At the r²SCAN+rVV10 level, Na₅H₂₉I₂O₂₄ (space group P1̄, No. 2) shows an elastic constant (C11) of 28.7 GPa, an elastic constant (C12) of 24.8 GPa, an elastic constant (C13) of 15.0 GPa, an elastic constant (C22) of 52.7 GPa, an elastic constant (C23) of 19.8 GPa and an elastic constant (C33) of 34.8 GPa. At the r2SCAN level, iron digermanide (FeGe₂) (space group C2/m, No. 12) shows an elastic constant (C46) of 7.3 GPa. According to r²SCAN+U, In₂CrF₆ (space group P1̄, No. 2) has an elastic constant (C45) of 5.9 GPa, an elastic constant (C46) of -3.4 GPa and an elastic constant (C56) of -6.5 GPa. At the r²SCAN+U level, Ba₃FeRhO₆ (space group R3̄c, No. 167) shows an elastic constant (C11) of 196 GPa, an elastic constant (C12) of 89.5 GPa, an elastic constant (C13) of 61.1 GPa, an elastic constant (C33) of 237 GPa, an elastic constant (C44) of 41.1 GPa and an elastic constant (C14) of 6.2 GPa. At the r2SCAN level, Hf₃Mn₂In (space group P4/mmm, No. 123) shows an elastic constant (C11) of 272 GPa, an elastic constant (C12) of 68.3 GPa, an elastic constant (C13) of 101 GPa, an elastic constant (C33) of 195 GPa, an elastic constant (C44) of 68.6 GPa and an elastic constant (C66) of 72.0 GPa. According to r²SCAN+rVV10, TaSb₃S₈ (space group R3̄m, No. 166) has an elastic constant (C11) of 123 GPa, an elastic constant (C12) of 36.3 GPa, an elastic constant (C13) of 10.2 GPa, an elastic constant (C33) of 31.6 GPa, an elastic constant (C44) of 8.3 GPa and an elastic constant (C14) of 2.6 GPa. At the r²SCAN+rVV10 level, C₁₁H₉F₂NO₃ (space group P2₁, No. 4) shows an elastic constant (C46) of -2.6 GPa. At the r²SCAN+rVV10 level, C₁₂H₁₀Eu₂O₁₆ (space group P1̄, No. 2) shows an elastic constant (C11) of 53.1 GPa, an elastic constant (C12) of 40.0 GPa, an elastic constant (C13) of 27.1 GPa, an elastic constant (C22) of 88.0 GPa, an elastic constant (C23) of 49.9 GPa and an elastic constant (C33) of 102 GPa.